Computed values

With SevenNet-0 (machine-learned potential), we obtain for hexagonal Al3Ti4 (P6/mmm, #191) a conventional cell volume of 116.6 Å³ and a number of formula units Z of 1.

Calculations on MnP-type tungsten phosphide with r2SCAN yield a conventional cell volume (Z = 4) of 116.3 Å³.

With r2SCAN+rVV10, we obtain for orthorhombic CuCaO2 (Cmmm, #65) a conventional cell volume of 91.93 Å³ and a number of atoms in the cell of 8.

Calculations on BaMg4Zn2 (Cmmm) with r2SCAN yield a conventional cell volume of 350.6 Å³ and a number of formula units Z of 2.

With HSE06, we obtain for trigonal Li3O (P-31m, #162) a conventional cell volume (8 atoms) of 116.7 Å³.

Calculations on orthorhombic AlWO4 (Cmmm, #65) with PET-MAD-S 1.6 (machine-learned potential) yield a conventional cell volume of 119.1 Å³ and a number of formula units Z of 2.

With r2SCAN+rVV10, we obtain for tetragonal AlInHgSe4 (I-4, #82) a conventional cell volume of 382.6 Å³ and a number of atoms in the cell of 14.

With PET-OMat-S (machine-learned potential), we obtain for rhombohedral diniobium nitride (Nb2N) (R-3m, #166) a conventional cell volume (hexagonal axes, Z = 3) of 126.1 Å³ and a volume per atom of 14.01 Å³.

Calculations on isoferroplatinum (Pt3Fe) with r2SCAN (remark: not the ground state) yield a conventional cell volume of 58.83 Å³ and a number of formula units Z of 1.

Calculations on orthorhombic NH3SO3 (Pbca, #61) with r2SCAN+rVV10 yield a conventional cell volume (64 atoms) of 580.5 Å³.

With PBEsol, we obtain for orthorhombic Mo2WNb (Immm, #71) a conventional cell volume (Z = 2) of 127.2 Å³.

Calculations on YRe2SiB (Cmcm) with PBEsol yield a conventional cell volume (20 atoms) of 316.4 Å³ and a volume per atom of 15.82 Å³.

With PBEsol, we obtain for tetragonal Na2K2OI2 (I4/mmm, #139) a conventional cell volume (Z = 2) of 423.4 Å³.

Calculations on ScRh4Al3 (Pmmm) with r2SCAN yield a conventional cell volume of 112.1 Å³, a number of formula units Z of 1 and a volume per atom of 14.02 Å³.

Calculations on tetragonal Al2LaSb (P4/mmm, #123) with HSE12s yield a conventional cell volume of 95.82 Å³, a number of atoms in the cell of 4 and a volume per atom of 23.96 Å³.

Calculations on orthorhombic MoWSiN (Pmm2, #25) with PBEsol yield a conventional cell volume (Z = 1) of 50.38 Å³.

With MACE-MPA-0 (machine-learned potential), we obtain for monoclinic UZr3S4Se4 (Pm, #6) a conventional cell volume of 236.3 Å³ and a number of atoms in the cell of 12.

Calculations on gallium nitride (GaN) with PET-OMat-S (machine-learned potential) yield a conventional cell volume of 47.02 Å³ and a number of formula units Z of 2.

With PBEsol, we obtain for cubic PdCr3 (Pm-3n, #223) a conventional cell volume of 97.13 Å³ and a number of atoms in the cell of 8.

Calculations on triclinic Ru8Al7MnO32 (P-1, #2) with r2SCAN yield a conventional cell volume (48 atoms) of 470.4 Å³ and a volume per atom of 9.800 Å³.

Calculations on monoclinic ordered InP0.75As0.25 (Cm, #8) with PBEsol yield a conventional cell volume of 416.9 Å³ and a number of atoms in the cell of 16.

With rVV10, we obtain for monoclinic Pt2TiS2Se4 (Cm, #8) a conventional cell volume (Z = 2) of 386.4 Å³ and a volume per atom of 21.47 Å³.

With PBEsol, we obtain for Ta3VPt8Ni4 (I222) a conventional cell volume (Z = 2) of 450.8 Å³.

With PBEsol, we obtain for rhombohedral GaIn3N4 (R-3m, #166) a conventional cell volume (hexagonal axes) of 283.1 Å³ and a number of formula units Z of 3.